First-principles data

TiSiO4 (space group I-4), +2% biaxial strain in the (001) plane; rigid-ion Morse (force field); volume 20.2 Å³ per atom
LuSe2 (space group C2/m); PBEsol; volume 24.3 Å³ per atom
MnGa2I4Br4 (space group C2/m); r²SCAN+U+rVV10; volume 35.6 Å³ per atom
Ra2U2O7 (space group Imma); r²SCAN+U; volume 18.0 Å³ per atom